Calculated properties

| Compound | Space group | Functional | Result |
|---|---|---|---|
| MgScGaSe4 | P222 | r²SCAN | unit cell volume 192.3 Å³; number of formula units Z 1 |
| Ca$_{3}$Rh$_{7}$B$_{2}$ | R$\bar{3}$m | r²SCAN | unit cell volume (hexagonal axes, Z = 3) 560.2 Å³; volume per atom 15.56 Å³ |
| Ru7Mn3 | P3m1 | PET-OMat-S (machine-learned potential) | unit cell volume 129.3 Å³; number of formula units Z 1 |
| CeOCl | P4/nmm | r²SCAN | unit cell volume (Z = 2) 114.3 Å³ |
| RbAuC2N2 | R-3 | revPBE | unit cell volume (hexagonal axes) 1582 Å³; number of formula units Z 9; volume per atom 29.29 Å³ |
| CsCl-type RuSi | Pm$\bar{3}$m | PET-MAD-S 1.6 (machine-learned potential) | unit cell volume 24.75 Å³; number of atoms in the cell 2 |
| TaWCo3Al3 | Pmm2 | GGA-PBEsol | unit cell volume (8 atoms) 105.7 Å³ |
| CuAgGe$_{2}$N$_{2}$O$_{2}$ | Pm | r²SCAN | unit cell volume (8 atoms) 111.6 Å³ |
| Al$_{2}$PSb | P4/mmm | PET-OMat-S (machine-learned potential) | unit cell volume 81.39 Å³; number of formula units Z 1 |
| NiAs-type MnSb | - | SevenNet-0 (machine-learned potential) | unit cell volume 81.10 Å³; number of formula units Z 2 |
| Hf$_{3}$Nb$_{2}$Se$_{8}$Te$_{2}$ | P3m1 | PBE+D3(BJ) | unit cell volume (15 atoms) 352.2 Å³; volume per atom 23.48 Å³ |
| In2W3O12 | Pbcn | HSE | unit cell volume 1298 Å³; number of formula units Z 4; volume per atom 19.08 Å³ |
| Pd2CoNiGe2 | P-4m2 | MACE-MPA-0 (machine-learned potential) | unit cell volume 83.79 Å³; number of atoms in the cell 6 |
| Na2Ga2As2O7 | P-3 | r2SCAN+rVV10 | unit cell volume (13 atoms) 191.8 Å³ |
| Hf$_{2}$N$_{2}$S | Immm | PET-OMat-S (machine-learned potential) | unit cell volume 167.4 Å³; number of atoms in the cell 10; volume per atom 16.74 Å³ |
| ZrMnCoSi | F-43m | HISS | unit cell volume (16 atoms) 204.7 Å³; volume per atom 12.79 Å³ |